[DFT (r2SCAN)] Ba2YReO6 (space group Fm-3m): C11 = 259 GPa, C12 = 101 GPa, C44 = 61.7 GPa
[DFT (r2SCAN)] monoclinic ScZr₅N₆ (space group C2/m, no. 12): C11 = 462 GPa, C12 = 144 GPa, C13 = 157 GPa, C22 = 462 GPa, C23 = 168 GPa, C33 = 440 GPa